Computed values

Formula, Symmetry, Case, Theory, Remark, Specific surface energy [J m⁻²]
PdZn7Y16S32, P-43m, (111) face, r2SCAN, -, 0.70
Ba3BeO4, R-3c, (0001) surface, r2SCAN, -, 0.58
Al15Mg2Ca2, R-3m, (10-14) face, r2SCAN, -, 0.86
Ru3GdB2, P6/mmm, (21-31) face, r2SCAN, -, 2.32
Ag3O4, P21/c, "(11-1) surface, ending in O (out of AgO) over Ag (out of AgO) and O", r2SCAN, -, 0.77
Ga2Zn3Ag2, C2/m, "(100) face, d_slab = 8.6 Å", HSE06, doubtful: it includes the strain energy of another functional's geometry, 0.85
Ti2FeRu4RhB2, P2/m, (101) surface, r2SCAN, -, 2.64
CuMgAs, Pnma, (101) face, r2SCAN, -, 0.80
Pt3Zn2O8, C2/m, (100) face, r2SCAN, -, 0.31
TcW, P42/mmc, (001) face, r2SCAN, -, 3.23
CuTi2O10P2, P21/c, "(100) face, terminated by half a plane of Cu, with O beneath", r2SCAN, -, 1.01
Ir3Pd2CuO6, P-3m1, (01-12) face, r2SCAN, -, 1.25
Li4Mo3O8, C2, (001) surface, r²SCAN+U+rVV10, -, 0.83
ScGa, Cmcm, (111) surface, r2SCAN, -, 1.25
InSc6S3, P21/m, "(100) face, In-terminated, with Sc beneath", r2SCAN, -, 1.08
Hf3GaGd2N3, Cmcm, (023) face, r2SCAN, -, 1.85
La2O(CN2)2, C2/c, "(100) surface, ending in N over C", r2SCAN, -, 0.53
InScAg2Te4, I-4, (101) face, r2SCAN, -, 0.27
MgSrCs2F6, Pm-3m, (100) face, r²SCAN+rVV10, -, 0.36
ordered In0.5Al0.5N, Pna21, (210) face, r²SCAN+rVV10, -, 2.11
Y4InSe3, I4/mmm, "(100) surface, 11.6 Å film", PET-OMat-S (machine-learned potential), -, 0.45
RuNb3Ta6, P21/m, (113) face, r2SCAN, -, 2.52
PdCrAs, Pnma, "(010) face, d_slab = 5.7 Å", PET-OMat-S (machine-learned potential), -, 1.06
SnGe7C2, I-4m2, "(100) surface, 7.4 Å film", LDA, doubtful: it includes the strain energy of another functional's geometry, 0.93
Nb8InLi3O22, P1, (01-1) face, r2SCAN, -, 0.77
CdPtRb2, Cmcm, (111) face, r2SCAN, -, 0.28
A15 Nb3Ga, Pm-3n, (321) surface, PBEsol, -, 2.28
BaAsF, C2/m, "(010) surface, 8.9 Å film", r²SCAN+rVV10, -, 0.44
Zn2CdMgTe4, P3m1, "(11-20) face, d_slab = 4.4 Å", vdW-DF2, doubtful: it includes the strain energy of another functional's geometry, 0.22
Al2PN, Cm, "(010) surface, 10.4 Å film", PBEsol+D3, doubtful: it includes the strain energy of another functional's geometry, 1.41
Lu2Si2O7, P21/c, (011) face, r2SCAN, -, 1.36
Al7Ag2LaCa2, R-3m, "(10-11) face, terminated by half a plane of La, with Al beneath", r2SCAN, -, 1.08